Simulation summary

| Crystal | Symmetry | Functional | Remark | Result |
|---|---|---|---|---|
| CrTiCN | R3m, no. 160 | revPBE | not the ground state | magnetic moment 1.83 μB/formula unit |
| Cs2Te3 | Pnma | HSE | - | total magnetic moment per formula unit 0.00 μ_B |